DFT results

formula, method, shortest interatomic distance across the interface [angstrom], interface dipole potential step ΔV [eV]
ZrSi2(001) (Cmcm)/HfSiO4(110) (I41/amd), r2SCAN+rVV10, 1.82, 0.300